Calculated properties

compound	symmetry	functional	result
TiMoN2	P4/mmm, #123	r²SCAN	conventional cell volume (Z = 1) 39.48 Å³
AuBiTe2	R-3m, #166	GAM	unit-cell volume (hexagonal axes, 12 atoms) 386.5 Å³; volume per atom 32.21 Å³
BaTaAg	Cmmm, #65	r²SCAN	unit cell volume (Z = 52) 4833 Å³; volume per atom 30.98 Å³
KLaSn2O6	Fm-3m	r²SCAN	cell volume V 531.9 Å³; number of formula units Z 4
CuAgIn2Te4	I-4	LDA	volume of the conventional unit cell 479.6 Å³; number of atoms in the cell 16
In2GaAlSe6	Cm	LDA	unit-cell volume 470.6 Å³; number of atoms in the cell 20; volume per atom 23.53 Å³
Ta9Cu	Cmmm, #65	PBEsol	unit-cell volume (Z = 2) 341.1 Å³
TaNb2Rh3	P4/mmm, #123	r²SCAN	unit cell volume (Z = 1) 93.79 Å³